Computed values

Crystal, Space group, Theory, Result
Ru2NbZr3, "P4/mmm, tetragonal", r2SCAN, bare intraband plasma frequency ħω_p 5.06 eV; minimum unscreened plasma energy over polarizations 4.00 eV; energy of the lowest-lying plasmon 11.30 eV; plasmonic FOM (−Re ε/Im ε) at 633 nm 0.09; αs (opaque sample) 39 %; fraction of daylight transmitted by a 10-nm-thick film 21 %
Ir5RuY6, "Immm, orthorhombic", r2SCAN, bare intraband plasma frequency ħω_p 4.65 eV; minimum unscreened plasma energy over polarizations 4.38 eV; energy of the lowest-lying plasmon 11.24 eV; plasmonic FOM (−Re ε/Im ε) at 633 nm 0.90; αs (opaque sample) 36 %; fraction of daylight transmitted by a 10-nm-thick film 47 %
Ag5ScY4, "P4/mmm, tetragonal", r2SCAN, bare intraband plasma frequency ħω_p 4.69 eV; minimum unscreened plasma energy over polarizations 4.04 eV; energy of the lowest-lying plasmon 11.33 eV; plasmonic FOM (−Re ε/Im ε) at 633 nm 0.56; αs (opaque sample) 39 %; fraction of daylight transmitted by a 10-nm-thick film 52 %
AuPdRhTi, "Pmmm, orthorhombic", r2SCAN, bare intraband plasma frequency ħω_p 2.55 eV; minimum unscreened plasma energy over polarizations 2.36 eV; energy of the lowest-lying plasmon 20.37 eV; αs (opaque sample) 36 %; fraction of daylight transmitted by a 10-nm-thick film 7 %; width of the hyperbolic frequency range 0.00 eV
GaZn3Sr2, "Fmmm, orthorhombic", r2SCAN, bare intraband plasma frequency ħω_p 4.39 eV; minimum unscreened plasma energy over polarizations 3.22 eV; energy of the lowest-lying plasmon 2.95 eV; energy width of the transparent range above the plasmon 0.00 eV; plasmonic FOM (−Re ε/Im ε) at 633 nm 1.7; αs (opaque sample) 31 %
Ag4Zn5Ga2, C2/m, r2SCAN, bare intraband plasma frequency ħω_p 6.94 eV; minimum unscreened plasma energy over polarizations 6.75 eV; energy of the lowest-lying plasmon 10.68 eV; plasmonic FOM (−Re ε/Im ε) at 633 nm 1.2; αs (opaque sample) 19 %; fraction of daylight transmitted by a 10-nm-thick film 15 %
BiBa2As2, "Cmmm, orthorhombic", r2SCAN+rVV10, bare intraband plasma frequency ħω_p 3.37 eV; minimum unscreened plasma energy over polarizations 2.77 eV; energy of the lowest-lying plasmon 11.49 eV; αs (opaque sample) 59 %; fraction of daylight transmitted by a 10-nm-thick film 38 %; width of the hyperbolic frequency range 0.04 eV
Fe5Al4, I4/mmm, r2SCAN, bare intraband plasma frequency ħω_p 5.02 eV; minimum unscreened plasma energy over polarizations 4.76 eV; energy of the lowest-lying plasmon 18.78 eV; plasmonic FOM (−Re ε/Im ε) at 633 nm 0.13; αs (opaque sample) 39 %; fraction of daylight transmitted by a 10-nm-thick film 26 %